Calculated properties

| Crystal | Symmetry | System | Functional | M_tot (q = +1) [μB] |
|---|---|---|---|---|
| wurtzite gallium nitride | P6₃mc, no. 186 | (B(Ga)–S(N)) defect complex | HSE06 | 0 |